Simulation summary

r2SCAN+U run on BaCoRhO6 in P1 finished: magnetization M = 0.00 μB per atom
r2SCAN run on SnGaBa in P63/mmc finished: C_abs/V of a small sphere in water (400–700 nm) = 12 μm²/μm³, C_abs/V of a small sphere in water (700–1350 nm) = 7.7 μm²/μm³
r2SCAN run on OsLiNa4O6 in C2/m finished: magnitude of the Os spin magnetic moment with spin-orbit coupling = 0.37 μB
HSE06 run on Li8N2Te in I41md, point defect S_{N} (remark: further charges may be stable) finished: (+/0) defect level above the top of the valence band = 3.36 eV, (+/0) defect level below the bottom of the conduction band = 0.03 eV
r2SCAN run on wurtzite GaN in P63mc finished: high-frequency edge of the phonon DOS = 739 cm-1, highest LO phonon frequency at Γ = 739 cm-1, DOS-weighted average phonon frequency ωav = 421 cm-1, Debye temperature from the first moment of the phonon density of states = 808 K, largest frequency gap in the phonon band structure = 188 cm-1, zero-point vibrational energy = 78.4 meV per atom [lab value: zone-centre LO phonon 740 cm⁻¹ (wurtzite, single crystal, 298 K, E1, Raman scattering), Debye temperature 600 K (wurtzite)]
r2SCAN run on BaBAsO5 in P3121 finished: root-mean-square displacement of oxygen along the c axis at 298 K = 0.097 Å, root-mean-square displacement of oxygen perpendicular to the c axis at 298 K = 0.121 Å
r2SCAN+SOC run on In3Fe2Ce in P6/mmm (remark: doubtful) finished: N(E) within ~0.4 eV of EF = 1.207 states/eV per atom, maximum atom-resolved spin moment = 2.798 μB, maximum magnitude of the site-projected orbital moment = 0.410 μB
r2SCAN+rVV10 run on Ba4P2I in R-3m finished: principal EFG component Vzz at the P site = 1.03 ×10²¹ V/m², P-site field-gradient asymmetry parameter = 0.00, principal EFG component Vzz at the I site = 2.28 ×10²¹ V/m², I-site field-gradient asymmetry parameter = 0.00, magnitude of e²qQ/h at the I site = 37.9 MHz, highest-frequency I NQR line = 11.4 MHz
r2SCAN+rVV10 run on C4H8N10O4 in P21/c finished: density-of-states mass of conduction electrons = 5.7 m_e, effective density of states in the conduction band at room temperature = 3.4e+20 cm⁻³, ΔE to next CB = 0.00 eV, m*_DOS,h = 36 m_e, effective density of states for holes at room temperature = 5.4e+21 cm⁻³, energy spacing of the two uppermost valence bands = 0.00 eV
r2SCAN run on TiMgO3 in P-1, at a temperature of 600 K finished: frequency below which phonons contribute 50% of κL in 100 nm grains = 92 cm-1, frequency below which phonons contribute 90% of κL in 100 nm grains = 332 cm-1
r2SCAN+rVV10 run on BiSn2Rb2Sb in P3m1 finished: formation energy = -0.39 eV atom⁻¹
r2SCAN run on Ti3Cu4 deposited on diamond(110) finished: specific interface energy γi = 2.37 J m⁻²
r2SCAN+U run on mullite-type Mn2LaO5 finished: r.m.s. amplitude of vibration of lanthanum parallel to the a axis at 298 K = 0.064 Å, RMS atomic displacement (La, b axis, 298 K) = 0.058 Å, root-mean-square displacement of lanthanum along the c axis at 298 K = 0.070 Å, r.m.s. amplitude of vibration of manganese parallel to the a axis at 298 K = 0.068 Å, RMS atomic displacement (Mn, b axis, 298 K) = 0.057 Å, root-mean-square displacement of manganese along the c axis at 298 K = 0.055 Å
r2SCAN+rVV10 with HSE06 band edges run on MoxW1−xS2 (x = 0.5)/PtS2 vdW heterojunction finished: CBM of the top layer relative to the bottom layer = 0.263 eV
r2SCAN with hybrid band edges run on amorphous Nb0.6Dy0.4O2.1 on 4H-SiC (remark: a learned potential made the glass; this method failed a lab check: barrier for electrons; 4f levels left out) finished: conduction-edge offset (insulator relative to the semiconductor) = -0.291 eV
r2SCAN+U run on SrCaCuF6 in C2/c finished: magnetization M = 0.11 μB per atom